Calculated properties

orthorhombic Zn2NCl (Pna21, orthorhombic)
functional: r2SCAN meta-GGA
calculated nonpolar reference bandgap: 2.67 eV

beta-B2O3 (Cmc21)
functional: r2SCAN meta-GGA
calculated nonpolar reference bandgap: 5.59 eV

orthorhombic Ca2MgP2 (Cmc21, orthorhombic)
functional: r2SCAN meta-GGA
calculated nonpolar reference bandgap: 0.42 eV

LiSrPO4 (P61)
functional: r2SCAN meta-GGA
calculated nonpolar reference bandgap: 5.78 eV